First-principles data

## Al$_{7}$Ag$_{4}$ [P1]
r2SCAN results
V/N: 16.4 A^3/atom

## BeNi$_{2}$ [I4/mmm]
r2SCAN results
formation energy per atom: -0.28 eV per atom

## Cs$_{2}$PoI$_{6}$ [Fm$\bar{3}$m]
r2SCAN+rVV10 shifted to the HSE06 gap results
α$_{dir}$(589 nm): 0.00 per μm
η$_{max}$ of an ideal 0.5 μm thick solar cell (direct transitions only): 11.1 %

## BiScO3 [R-3]
r2SCAN+D3(BJ) results
frequency of the lowest Γ-point optical mode (negative values denote imaginary frequencies): 103.7 1/cm